Calculated properties

| Formula | Symmetry | Theory | Result |
|---|---|---|---|
| RbCrO2 | I-42d | r²SCAN+U | conventional cell volume (Z = 4) 262.4 Å³; volume per atom 16.40 Å³ |
| Fe$_{3}$ScTa$_{2}$ | P4/mmm, No. 123 | r2SCAN | conventional cell volume (Z = 1) 88.08 Å³ |